Computed values

With DFT (PBEsol), we obtain for orthorhombic Ba5Se4Te (space group Immm) a volume of the conventional unit cell of 728.7 Å³ and a number of formula units Z of 2.